Simulation summary

r2SCAN meta-GGA run on orthorhombic InGa4 (Fmmm) finished: distance to the convex hull = 125 meV/atom, cohesive energy per atom = 2.63 eV atom⁻¹, total DOS at the Fermi energy = 0.35 per eV per atom, band value of the electronic specific heat coefficient = 4.10 mJ/(mol K²), D_calc = 6.65 g/cm^3
r2SCAN meta-GGA run on orthorhombic Y3As2S (Immm) finished: distance to the convex hull = 0.0 meV/atom, cohesive energy per atom = 5.52 eV atom⁻¹, total DOS at the Fermi energy = 0.25 per eV per atom, band value of the electronic specific heat coefficient = 3.48 mJ/(mol K²), D_calc = 5.28 g/cm^3